First-principles data

Sc2TiN3 (P-3m1) (element: Ti) was studied in r2SCAN, harmonic, where its first phonon band gap edge ratio from r2SCAN (upper/lower, 1 when there is no gap) equals 1, its phonon zero-point energy computed with the r2SCAN functional equals 73.0 meV/atom, its lattice vibrational entropy (r2SCAN, T = 298 K) equals 87.0 J/(mol K), its r2SCAN Ti-projected mean phonon frequency ⟨ω⟩ equals 252 1/cm, its average force constant of the Ti atoms from the r2SCAN meta-GGA equals 198 N/m and its RMS displacement of Ti along one axis at 0 K (r2SCAN) equals 0.0394 Å. Au2Lu5Te2 (Cmce) was studied in r2SCAN+rVV10, where its energy above the hull (EAH) equals 0.0 meV/atom, its crystal binding energy relative to isolated atoms equals 5.03 eV per atom, its D(EF) equals 0.75 per eV per atom, its band value of the electronic specific heat coefficient equals 16.02 mJ/(mol K²), its crystal density equals 11.23 g/cm³ and its DFT+SOC formation energy equals -1.099 eV per atom.